Measurements on HfO2 (monoclinic, P21/c) at ambient pressure find a thermal conductivity of 1.67 W/(m K) (311 K). Measurements on HfO2 (phase not stated) at ambient pressure find a thermal conductivity of 1.7 W/(m K) and a thermal conductivity of 1.14 W/(m K) (298 to 698 K). At the PBEsol level, HfO2 (P4_2/nmc) (under an applied pressure of 2.5 GPa) shows an average lattice thermal conductivity at 300 K of 5.513 W m-1 K-1, a 300 K lattice thermal conductivity (LTC) transverse to the c axis of 5.984 W m-1 K-1, a lattice contribution to the c-axis thermal conductivity at 300 K of 4.573 W m-1 K-1 and an orientation-averaged phonon thermal conductivity at 300 K for isotopically pure material of 5.519 W m-1 K-1.